| compound | space group | case | theory | result |
|---|---|---|---|---|
| Mn2Rh3Sb | P-3m1 | - | DFT (PBEsol) | lowest Γ-point phonon frequency excluding acoustic modes (imaginary reported as negative) 125.9 1/cm |
| Ta2CuAl5 | P4/mmm | - | EAM (force field) | lowest Γ-point phonon frequency excluding acoustic modes (imaginary reported as negative) 62.00 1/cm |
| CaLuSeS | R3m | - | hybrid DFT (HSE06) | lowest Γ-point phonon frequency excluding acoustic modes (imaginary reported as negative) 134.3 1/cm |
| Na2TlPO4 | Imm2 | - | DFT (PBEsol) | lowest Γ-point phonon frequency excluding acoustic modes (imaginary reported as negative) -109.6 1/cm; mean electronic dielectric constant ε∞ 3.356; polarization-averaged long-wavelength refractive index 1.832 |
| AlB2-type vanadium diboride | - | -1.5% [0001] uniaxial strain | DFT (r2SCAN) | lowest Γ-point phonon frequency excluding acoustic modes (imaginary reported as negative) 491.6 1/cm |
| SnB2TiO6 | R-3 | - | MACE-MPA-0 (machine-learned potential) | lowest Γ-point phonon frequency excluding acoustic modes (imaginary reported as negative) -59.78 1/cm |
| Ba3NF3 | P2_1/m | - | DFT (PBEsol) | lowest Γ-point phonon frequency excluding acoustic modes (imaginary reported as negative) 38.07 1/cm; mean electronic dielectric constant ε∞ 3.892; polarization-averaged long-wavelength refractive index 1.973 |
| HgCd3S3Se | R3m | - | PET-OMAD-S (machine-learned potential) | lowest Γ-point phonon frequency excluding acoustic modes (imaginary reported as negative) 22.88 1/cm |